First-principles data

Crystal & Space group & System & Functional & Remark & Result \\
\hline
AgMgCrF$_{6}$ & P-31c, #163 & calculated at 600 K & r2SCAN+U & - & median MFP of heat-carrying phonons 2.8 nm; median phonon group velocity (heat-carrying modes) 1.9 km s⁻¹; τ$_{median}$ of heat-conducting phonons 1.6 ps \\
FePO4·H2O & C2/c & at 600 K & r2SCAN+U & - & wavenumber below which vibrational modes carry 50% of the heat current 80 cm⁻¹; wavenumber below which vibrational modes carry 90% of the heat current 298 cm⁻¹ \\
τ-Ta$_{2}$Co$_{21}$B$_{6}$ & - & - & DFT (r2SCAN) & - & Ta 5d partial density of states at the Fermi level per eV per Ta atom 0.36; Co 3d partial density of states at the Fermi level per eV per Co atom 0.81; B 2p partial density of states at the Fermi level per eV per B atom 0.17 \\
CsGdCdSe$_{3}$ & Cmcm, #63 & - & r2SCAN+rVV10 & - & root-mean-square displacement of cesium atoms along a at 298 K 0.143 Å; u$_{rms}$(Cs) along b at 298 K 0.132 Å; root-mean-square displacement of cesium along the c axis at 298 K 0.189 Å; root-mean-square displacement of gadolinium atoms along a at 298 K 0.091 Å; u$_{rms}$(Gd) along b at 298 K 0.126 Å; root-mean-square displacement of gadolinium along the c axis at 298 K 0.093 Å \\
AgGaS$_{2}$(103) (I-42d)/AgAlS$_{2}$(103) (I-42d) interface, fit 4 & - & - & r2SCAN+rVV10 with dielectric-dependent hybrid r2SCAN band edges & not checked against measurements & valence band offset ΔE$_{v}$ (positive if lower in AgAlS$_{2}$) 0.41 eV; conduction band offset ΔE$_{c}$ (positive if lower in AgAlS$_{2}$) -0.74 eV \\
tetragonal TiBe$_{12}$ & - & - & MS2 & - & elastic stiffness coefficient c$_{33}$ 311 GPa; elastic stiffness coefficient c$_{44}$ 133 GPa; elastic stiffness coefficient c$_{66}$ 119 GPa \\
Ca$_{3}$Zn$_{2}$Sb$_{4}$ & C2/m, #12 & - & r2SCAN+rVV10 & - & per-atom electron population of the occupied Zn(3d) states 10; DOS-weighted average of E − E$_{F}$ over occupied Zn 3d states -7.51 eV; per-atom electron population of the occupied Sb(5s) states 1.8; DOS-weighted average of E − E$_{F}$ over occupied Sb 5s states -9.21 eV; per-atom electron population of the occupied Sb(5p) states 4.5; DOS-weighted average of E − E$_{F}$ over occupied Sb 5p states -2.32 eV \\
In$_{2}$Ga$_{2}$AsSb$_{3}$ & Pmm2, #25 & (100) in-plane biaxial strain of +2% & DFT-PBEsol & - & lowest optical phonon frequency at Γ (imaginary shown as negative) 38.65 cm⁻¹ \\
Zr$_{2}$AlN & R-3m, #166 & at the lattice parameters of Zr$_{2}$InN & PBEsol+SOC & - & near-Fermi-level density of states (DOS, window half-width ≈ 0.2 eV) 0.413 states/eV per atom \\
La$_{5}$Sb$_{3}$Br & P6$_{3}$/mcm, #193 & (0001) facet, La$_{3}$Sb$_{3}$ termination above La$_{2}$Br & r2SCAN+rVV10 & - & work function φ 3.02 eV \\
C$_{8}$H$_{18}$ClLiN$_{2}$O$_{4}$ & Fdd2, #43 & - & hybrid DFT (HSE06) & - & theoretical electronic band gap 6.18 eV \\
Ta$_{4}$Ir$_{5}$Zn & P4/mmm, #123 & - & DFT (r2SCAN) & - & bare plasma frequency ω$_{pl}$ 6.48 eV; v$_{F}$,rms 5.81 ×10⁵ m/s; resistivity–mean free path product (ρλ) 7.52 ×10⁻¹⁶ Ω m²; minimum unscreened plasma frequency 5.35 eV; maximum plasma frequency 6.98 eV; product of resistivity and electron mean free path along the most favourable axis 6.30 ×10⁻¹⁶ Ω m² \\
CaBi2Se4 & R-3m & - & r2SCAN+rVV10 & - & energy of exfoliation 17.9 meV/Å²; energy per atom required to isolate a layer from the bulk 38 meV per atom; ionization potential of the 2D sheet 6.31 eV \\
ZnGeAs2 & P-4m2 & holes & r2SCAN+SOC & The undoped crystal's own electrons and holes change the coefficient by 10 μV/K or more up to 10²⁰ per cm³ at 300 K, up to 10²⁰ at 600 K and up to 10²⁰ at 900 K, and the second set's often at heavier doping and lower temperature too. Those values, of which some even have their sign reversed, hang on the overlap, and on giving electrons and holes the same relaxation time. r2SCAN can close a real gap & Seebeck coefficient S at T = 600 K and doping concentration 1e+18 cm⁻³ -7 μV/K; Seebeck coefficient S at T = 600 K and doping concentration 1e+19 cm⁻³ 0 μV/K; Seebeck coefficient S at T = 600 K and doping concentration 1e+20 cm⁻³ 55 μV/K; Seebeck coefficient S at T = 600 K and doping concentration 1e+21 cm⁻³ 70 μV/K \\
CdHgZn$_{3}$S$_{3}$Te$_{2}$ & Cm, #8 & - & r2SCANh & - & theoretical E$_{g}$ (direct) 1.328 eV \\
InOF(100) (Fddd)/Ca$_{3}$VN$_{3}$(001) (Cmcm) junction & - & - & r2SCAN+rVV10 & - & W$_{sep}$ 2.34 J/m²; closest atomic contact across the interface 2.26 Å; interfacial dipole 2.07 eV \\
Co$_2$BiYSe$_5$ & P2$_1$/m & - & r2SCAN+U+rVV10 & - & largest atomic magnetic moment 2.53 Bohr magnetons; J$_{s}$ 0.00 T; energy advantage of parallel spin alignment over the best alternative arrangement -42 meV per magnetic atom \\
TlGdI$_{4}$ & P-1, #2 & - & r2SCAN+rVV10 & - & energy above the hull (EAH) 20 meV per atom; cohesive energy E$_{c}$ 3.36 eV/atom; theoretical density 6.11 g cm⁻³; ΔE$_{f}$ with SOC -1.242 eV/atom \\
KCuS & Cmcm & - & BLYP & - & hole effective mass m$_{h}$* harmonically averaged over directions 0.305 m0 \\
PbSb2O6-type NiSb$_{2}$O$_{6}$ & - & - & DFT (LDA) & - & net magnetization 0.22 Bohr magnetons per atom \\
Au$_{3}$Ag$_{4}$Sn$_{2}$ & C2/m, #12 & (100) facet, 8.9 Å thin film & hybrid DFT (HSE06) & doubtful & near-Fermi-level density of states (DOS, window half-width ≈ 0.2 eV) 0.244 states/eV per atom \\
Tb(SO4)(OH) & P21/c & - & DFT (r2SCAN) & - & per-atom electron population of the occupied Tb(5d) states 1.1; occupied Tb 5d band center relative to the valence band maximum -3.62 eV; per-atom electron population of the occupied H(1s) states 0.3; occupied H 1s band center relative to the valence band maximum -5.10 eV; per-atom electron population of the occupied S(3p) states 1.2; occupied S 3p band center relative to the valence band maximum -6.20 eV \\
Cs2MgPu2Se6 & C2/m & - & r2SCAN+rVV10 & - & energy above the hull (EAH) 58 meV per atom; cohesive energy E$_{c}$ 4.02 eV/atom; theoretical density 5.62 g cm⁻³; ΔE$_{f}$ with SOC -1.581 eV/atom \\
InAsO$_{4}$ & Cmcm, #63 & - & r2SCAN+rVV10, averaged at 300 K & - & average hole effective mass 1.91 m0 \\
TiTe & P6$_{3}$/mmc, #194 & - & r2SCAN+rVV10 & - & ΔH$_{f}$ -0.78 eV/atom \\
AgTe2Se4 & P-1 & - & r2SCAN+rVV10 & - & ε″ (interband, 3 eV) 21; ε″ (interband, 5 eV) 2.7 \\
Cu$_{7}$Ag & Fm-3m, #225 & calculated at 300 K & DFT (r2SCAN) & metallic, and in good metals electrons carry most of the heat; the lattice part leaves out scattering by electrons, so may be too high & κ$_{e}$ (Wiedemann–Franz, 300 K) 340 W/m·K; lattice component of thermal conductivity (κ$_{l}$) 4.6 W/m·K; monoisotopic lattice thermal conductivity 4.7 W/m·K; polycrystalline lattice thermal conductivity (100 nm grain size) 4.0 W/m·K; lattice heat diffusivity 1.4 mm²/s; C$_{V}$/V 3.22 MJ/(m³ K); heat-capacity-weighted mean anharmonic linewidth relative to frequency (%) 2.4 \\
C12H16NiS8 & P1 & - & r2SCAN+rVV10 shifted to the HSE06 gap & - & RI at 589 nm (vibration direction 29° from b) 1.71; refractive index n for 589 nm light polarised at 45° to the c axis 1.73; refractive index at 589 nm in a direction 13° from the a axis 2.27 \\
Ni3AlSi & C2/m & - & DFT (r2SCAN) & - & bulk resistivity times mean free path along the axis where the product is largest 15.9 ×10⁻¹⁶ Ω m² \\
C9H3F5O2 & P-1 & - & r2SCAN+rVV10 & - & C45 -3.7 GPa; C46 4.7 GPa; C56 -0.8 GPa \\
Co$_{3}$Ni$_{4}$ & I4/mmm, #139 & - & DFT (r2SCAN) & - & ω$_{max}$ 293 cm⁻¹; arithmetic mean of the phonon frequencies 207 cm⁻¹; θ$_{D}$ (from mean phonon frequency) 397 K; width of the largest phonon bandgap 0 cm⁻¹; zero-point energy correction 38.5 meV per atom; constant-volume specific heat (Cv, 298 K) 0.389 J/(g K) \\
InVO$_{4}$-V & - & - & DFT (r2SCAN) & - & ΔH$_{f}$ -2.22 eV/atom \\